formula; space group; method; result
Y2Ni2Al3Ga; Cm; PBEsol; "volume of the unit cell 275.0 Å³; number of atoms in the cell 16; volume per atom 17.19 Å³"
Al2 Ga1 In1 P4; Pm; PBEsol; volume of the unit cell (16 atoms) 343.7 Å³
Cu2 Rh1; Cm; r2SCAN; "volume of the unit cell 149.2 Å³; number of atoms in the cell 12"
antifluorite Li2Te; -; optB86b-vdW; "volume of the unit cell 273.4 Å³; number of atoms in the cell 12"
calcite-type NaNO3; -; PBE; "volume of the unit cell (hexagonal axes, 30 atoms) 392.9 Å³; volume per atom 13.10 Å³"
N5 Nb2 Ta2 Zr1; I4/mmm; r2SCAN; "volume of the unit cell (Z = 2) 220.3 Å³; volume per atom 11.02 Å³"
K4Hf5O12; P-3m1; r2SCAN; "volume of the unit cell 300.7 Å³; number of formula units Z 1; volume per atom 14.32 Å³"
B2 TiRh; -; PBEsol; volume of the unit cell (Z = 1) 29.14 Å³
chalcopyrite-ordered InGaAs2; -; PBEsol; "volume of the unit cell 404.3 Å³; number of atoms in the cell 16"
Ag1 Al1 C2 O6; R-3; BLYP; "volume of the unit cell (hexagonal axes) 334.0 Å³; number of formula units Z 3; volume per atom 11.13 Å³"
Na2 O4 W1; C2/c; PBE; volume of the unit cell (28 atoms) 367.6 Å³
Al2 Cd1 Se4; P-42m; r2SCAN; volume of the unit cell (Z = 1) 181.6 Å³
Nb2BeSi; P21/m; r2SCAN; "volume of the unit cell 113.6 Å³; number of atoms in the cell 8"
Sc2PtCuGa4; Amm2; r2SCAN; volume of the unit cell (Z = 2) 261.4 Å³
Ru1 V4 W1; Cmmm; PBEsol; "volume of the unit cell 160.1 Å³; number of atoms in the cell 12"
C4H6N4O4; R-3; SCAN+rVV10; volume of the unit cell (hexagonal axes, 324 atoms) 2799 Å³